Experimentally, FeO(OH) (goethite, Pnma) has a thermal conductivity of 2.91 W/(m K) (polycrystal, 298 K). epsilon-FeO(OH) in Pmn21 (at 300 K) was studied in r2SCAN+U, where its lattice thermal conductivity equals 13 W/(m K), its isotopically pure lattice thermal conductivity equals 13 W/(m K), its lattice thermal conductivity in 100 nm grains equals 8.8 W/(m K), its lattice thermal diffusivity equals 4.4 mm²/s, its isochoric heat capacity equals 3.04 MJ/(m³ K) and its heat capacity weighted anharmonic linewidth percent of frequency equals 1.5.
rhombohedral BaCN2 was studied in r2SCAN meta-GGA, where its electrons per atom (filled shells, Ba 5p) equals 6.0, its band centre from the valence band top (filled shells, Ba 5p) equals -11.73 eV, its electrons per atom (filled shells, C 2p) equals 2.0, its band centre from the valence band top (filled shells, C 2p) equals -4.52 eV, its electrons per atom (filled shells, N 2p) equals 4.1 and its band centre from the valence band top (filled shells, N 2p) equals -2.72 eV.
the Mg-Zn-Cd-In compound Mg2ZnCdIn2 in P-4m2, tetragonal was studied in HSE12s (remark: doubtful: the cell and its end members may not have kept one structure), where its energy of mixing from MgZnIn and MgCdIn in the F-43m structure equals -3.400 meV/atom.
Within HSE06 hybrid DFT, the sodium manganese chromium fluoride NaMn2CrF8 in Cmmm, orthorhombic is found to have a computed band gap of 3.94 eV.
kesterite Cu2CdGeSe4 in I-4 was studied in DFT (PBEsol), where its volume equals 22.7 Å³ per atom.
The random-alloy phase of Zr0.75Ti0.25Si in Pnma, orthorhombic was studied in r2SCAN meta-GGA, where its volume equals 17.0 Å³ per atom.
amorphous Al71P29 oxide was studied in r2SCAN+rVV10 (remark: a learned potential made the glass), where its electronic dielectric constant equals 2.55 and its static dielectric constant equals 6.41.
Within r2SCAN meta-GGA, YCu2InO4 in P-3m1 is found to have a shear modulus of 36.0 GPa, a Young's modulus of 99.0 GPa, a Poisson ratio of 0.37, a density of 5.64 g/cm³, a hydrostatic bulk modulus of 126 GPa and a universal anisotropy index of 3.0.